Simulation summary

compound; space group; functional; result
Sc4Zr2Ga3N3; C2/c; r²SCAN; "shortest Sc–N distance 2.23 angstrom; shortest Zr–N distance 2.24 angstrom; shortest Zr–Ga distance 2.92 angstrom"
Fr3RhO3; P2_1/m; r²SCAN+rVV10; "shortest Rh–O distance 1.83 angstrom; shortest Fr–O distance 3.02 angstrom"
NiIrSi; Pnma; r²SCAN; "shortest Ni–Si distance 2.38 angstrom; shortest Ir–Si distance 2.40 angstrom"
La2NHTe; I-4m2; r²SCAN; "shortest La–H distance 2.40 angstrom; shortest La–N distance 2.40 angstrom; shortest La–Te distance 3.53 angstrom"